Simulation summary

* CoPtRu2Al4 [P4mm, tetragonal]: PBEsol+DMFT γ 11.728 mJ/(mol K²)
* As$_2$CoLaNi [I-4m2]: PBEsol+DMFT γ 18.360 mJ/(mol K²)
* B$_3$Ga$_2$P$_5$ [Imm2]: PET-OMAD-S (machine-learned potential) min. optical phonon freq. at Γ (imag. as negative) 88.62 cm-1, mean linear thermal expansivity at room temperature 3.450 ppm/K, Grüneisen constant γ at room temperature 0.596, C$_p$(300 K) 182.1 J/(mol K), S(298.15 K) 172.1 J/(mol K)
* C$_3$Cr$_4$Nb [R-3m]: a learned potential, harmonic, on a structure that the potential relaxed and DFT didn't ω$_{upper}$/ω$_{lower}$ of the lowest phonon gap (MLIP, 1 if none) 1.62, zero-point energy from a machine-learned potential 71.8 meV atom⁻¹, MLIP vibrational entropy S$_{vib}$ at 298 K 137.6 J/(mol K)